* Sn2TiO4 [P42/mbc, #135], W_Sn, 1 in 8: PBEsol+U (remark: doubtful: the moment doesn't fit the electron count, so bands are partly filled on this k-mesh) total spin moment per cell 1.333 μ_B, max. atomic spin moment ms 0.296 μ_B